| crystal | space group | system | functional | strain normal to the (110) plane [%] |
|---|---|---|---|---|
| tetragonal magnesium yttrium nickel silicide MgY$_{2}$Ni$_{4}$Si$_{3}$ | P$\bar{4}$m2, no. 115 | +1% biaxial strain in the (110) plane | r²SCAN | -0.947 |
| chalcopyrite-type ZnGeP$_{2}$ | - | -1% biaxial strain in the (110) plane | r²SCAN | 0.541 |
| CrN | I4/mmm | -1% biaxial strain in the (110) plane | r²SCAN | 0.291 |
| tetragonal Ga$_{2}$At$_{3}$ | I4$_{1}$/amd, no. 141 | +0.75% biaxial strain in the (110) plane | r²SCAN | -0.721 |